DFT results

Sc4Pb2C [I4/mmm]
functional: r2SCAN meta-GGA
crystal density: 6.64 g/cm3
formation energy with respect to competing phases: -20 meV atom⁻¹
total density of states (TDOS) at EF: 0.08 per eV per atom

AlBN2 [P3m1]
functional: DFT (PBEsol)
lattice parameter a: 2.851 Å
cell length c: 4.669 Å
crystal density: 3.324 g/cm3
mean nearest-neighbour distance: 1.641 Å
average distance d_avg from Al to the 4 nearest atoms: 1.824 Å

Tl2PbCl4 [I-42d]
functional: r2SCAN+rVV10
crystal density: 6.49 g/cm3
formation energy with respect to competing phases: 27 meV atom⁻¹
atomisation energy per atom: 3.17 eV per atom

Tc-Be compound TcBe2 [Fd-3m]
functional: r2SCAN meta-GGA
enthalpy of formation: -0.4 eV per atom